Calculations on Y3Th2 [R-3m] with optB86b-vdW yield a unit cell volume (hexagonal axes) of 471.9 Å³ and a number of atoms in the cell of 15. Calculations on LuTa$_{2}$Ru$_{3}$ [No. 123] with HSE06 yield a unit cell volume (Z = 1) of 98.87 Å³. With r2SCAN, we obtain for BaPd$_{2}$Ga [No. 166] a unit cell volume (hexagonal axes, Z = 3) of 284.0 Å³. Calculations on WV$_{2}$S$_{6}$ [No. 148] with rVV10 yield a unit cell volume (hexagonal axes, Z = 3) of 484.5 Å³ and a volume per atom of 17.95 Å³. Calculations on ZrSi$_{3}$C$_{2}$Ge$_{2}$ [No. 38] with PBEsol yield a unit cell volume of 261.7 Å³, a number of atoms in the cell of 16 and a volume per atom of 16.36 Å³. With PBEsol, we obtain for TiO$_{2}$ [No. 137] a unit cell volume (6 atoms) of 57.99 Å³. Calculations on In$_{4}$P$_{2}$AsSb [No. 156] with HSE06 yield a unit cell volume of 228.6 Å³ and a number of formula units Z of 1. With PBE+U, we obtain for Ba$_{2}$NiGe$_{2}$O$_{7}$ [No. 18] a unit cell volume of 401.5 Å³ and a number of atoms in the cell of 24. Calculations on MgCu$_{4}$Ag [No. 216] with r2SCAN yield a unit cell volume of 328.6 Å³ and a number of formula units Z of 4. Calculations on Cu$_{2}$ZnHfTe$_{4}$ [No. 111] with PBE yield a unit cell volume (8 atoms) of 230.4 Å³ and a volume per atom of 28.80 Å³. With PBEsol, we obtain for Hg2PbSiAs4 [I-42m] a unit cell volume (Z = 2) of 429.4 Å³. Calculations on HfZr$_{5}$N$_{6}$ [No. 12] with PBE yield a unit cell volume (Z = 2) of 289.5 Å³. With PET-OMAD-S (machine-learned potential), we obtain for Ir$_{2}$PdZn$_{3}$ [No. 65] a unit cell volume (Z = 2) of 161.2 Å³. Calculations on Rb3U2O5F2 [Cmcm] with r²SCAN+U yield a unit cell volume (48 atoms) of 892.8 Å³. With PBEsol, we obtain for Cu$_{8}$In [No. 139] a unit cell volume of 222.2 Å³ and a number of atoms in the cell of 18. With r2SCAN, we obtain for ScHf$_{2}$P [No. 63] a unit cell volume (16 atoms) of 312.3 Å³ and a volume per atom of 19.52 Å³. With MACE-MPA-0 (machine-learned potential), we obtain for Hf$_{2}$TaPdSi$_{4}$ [No. 25] a unit cell volume of 129.7 Å³ and a number of formula units Z of 1. With r²SCAN+rVV10, we obtain for Sr$_{2}$HfZrO$_{6}$ [No. 6] a unit cell volume of 183.3 Å³ and a number of formula units Z of 1. With rigid-ion Morse (force field), we obtain for Al$_{2}$Ge$_{2}$O$_{7}$ [No. 15] a unit cell volume of 500.0 Å³ and a number of formula units Z of 4. With LAK, we obtain for Mg$_{3}$NbIr$_{4}$ [No. 123] a unit cell volume of 122.4 Å³, a number of formula units Z of 1 and a volume per atom of 15.30 Å³. Calculations on BiSnSe [No. 8] with r²SCAN+rVV10 yield a unit cell volume of 363.1 Å³ and a number of formula units Z of 4. Calculations on SnPbGe4Si10 [Amm2] with SevenNet-0 (machine-learned potential) yield a unit cell volume of 736.1 Å³ and a number of atoms in the cell of 32. Calculations on Y6PdSe2S3 [C2/m] with r2SCAN yield a unit cell volume of 543.4 Å³ and a number of atoms in the cell of 24. With PET-OMat-S (machine-learned potential), we obtain for CoNi$_{3}$ [No. 65] a unit cell volume of 86.25 Å³ and a number of atoms in the cell of 8. With r2SCAN, we obtain for antifluorite Be$_{2}$B a unit cell volume (12 atoms) of 95.52 Å³ and a volume per atom of 7.960 Å³. Calculations on Mn$_{3}$GaC$_{2}$ [No. 194] with r2SCAN yield a unit cell volume of 125.9 Å³ and a number of atoms in the cell of 12. Calculations on LiFe4AlO8 [C2/m] with r2SCAN yield a unit cell volume (28 atoms) of 277.8 Å³. With r2SCAN, we obtain for Cs$_{3}$RbCu$_{2}$P$_{2}$ [No. 6] a unit cell volume of 257.4 Å³ and a number of atoms in the cell of 8. With HSE06, we obtain for Au$_{4}$Zr$_{2}$Se$_{3}$S$_{3}$ [No. 8] a unit cell volume of 624.7 Å³ and a number of atoms in the cell of 24. With r²SCAN+rVV10, we obtain for weberite Cd$_{2}$Sb$_{2}$O$_{7}$ a unit cell volume of 542.5 Å³ and a number of atoms in the cell of 44. Calculations on NaCdP [No. 216] with r2SCAN yield a unit cell volume of 259.4 Å³ and a number of formula units Z of 4. With r2SCAN, we obtain for Ca$_{2}$PtSn$_{3}$ [No. 8] a unit cell volume (Z = 2) of 302.8 Å³.